{"compound": "PbFCl-type LaSF", "method": "r²SCAN with spin–orbit coupling", "undoped Seebeck coefficient at 900 K [uV/K]": -576}
{"compound": "Sr₃AlSb₃", "space_group": "Cmce", "method": "r²SCAN with spin–orbit coupling", "remark": "The undoped crystal's own electrons and holes change the coefficient by 10 μV/K or more up to 10¹⁹ per cm³ at 900 K, and the second set's often at heavier doping and lower temperature too. Those values hang on the gap, and on giving electrons and holes the same relaxation time. r2SCAN usually makes a gap too narrow. HSE06 gives these bands a gap of 0.83 eV", "undoped Seebeck coefficient at 600 K [uV/K]": -46, "undoped Seebeck coefficient at 900 K [uV/K]": -42}
{"compound": "beta-TeI", "method": "r²SCAN with spin–orbit coupling", "remark": "The undoped crystal's own electrons and holes change the coefficient by 10 μV/K or more up to 10¹⁸ per cm³ at 600 K and up to 10¹⁹ at 900 K, and the second set's often at heavier doping and lower temperature too. Those values, of which some even have their sign reversed, hang on the gap, and on giving electrons and holes the same relaxation time. r2SCAN usually makes a gap too narrow", "undoped Seebeck coefficient at 600 K [uV/K]": -401, "undoped Seebeck coefficient at 900 K [uV/K]": -306}
{"compound": "PtSnTe", "space_group": "Pca2₁", "method": "HSE06 with spin–orbit coupling", "intrinsic c-axis thermopower at 300 K [uV/K]": 19, "intrinsic c-axis thermopower at 600 K [uV/K]": 44, "intrinsic c-axis thermopower at 900 K [uV/K]": 24}